We ran r²SCAN+SOC on K2CuVS4 (space group Fddd) (remark: The undoped crystal's own electrons and holes change the coefficient by 10 μV/K or more up to 10¹⁸ per cm³ at 900 K, and the second set's often at heavier doping and lower temperature too. Those values hang on the gap, and on giving electrons and holes the same relaxation time. r2SCAN usually makes a gap too narrow. HSE06 gives these bands a gap of 2.29 eV) and found that its undoped Seebeck coefficient with scattering by density of states (900 K) is 309 μV/K.
We ran r²SCAN+rVV10 on IrTl<sub>3</sub>Cl<sub>6</sub> (space group P2<sub>1</sub>/c) and found that its bulk modulus is 23 GPa.
When RuNiCaO<sub>6</sub> (space group C2) (at 600 K) is calculated with r²SCAN+U, the cubic forces at classical thermal displacements percent of harmonic is 23, the four phonon percent of heat carrying phonons scattering is 12 and the tunnelling percent of conductivity is 18.
We ran DFT (r2SCAN) on SnRu<sub>6</sub>La<sub>12</sub> (space group Im-3) and found that its states at the Fermi level is 0.96 per eV per atom.